DFT results

ThSiSe (I4/mmm) was studied in r2SCAN+rVV10, where its crystal density equals 8.01 g/cm3, its cohesive energy (E_coh) equals 6.02 eV atom⁻¹ and its N(E_F) equals 0.14 per eV per atom. Experiment gives ThSiSe (tetragonal, P4/nmm) a density of 7.96 g/cm³ (directly measured density).

Within r²SCAN, Tl7CuF9 (C2/m) is found to have a crystal density of 8.01 g/cm3 and a cohesive energy (E_coh) of 3.37 eV atom⁻¹.